r2SCAN gives Zr₄FeZn (P4/mcc, no. 124) a Fermi-level density of states of 1.04 per eV per atom.